- TiRu/GaAs(100) interface: r2SCAN with HSE06 band edges (remark: this method failed its lab check) n-type Schottky barrier 0.51 eV, p-type Schottky barrier 0.71 eV
- YSi2(10-10) [P6/mmm]/As2Se3(010) [P2_1/c] interface: r2SCAN+rVV10 with HSE06 band edges (remark: this method failed a lab check: a barrier's change between two metals on one substrate) n-type Schottky barrier 0.84 eV, p-type Schottky barrier 1.13 eV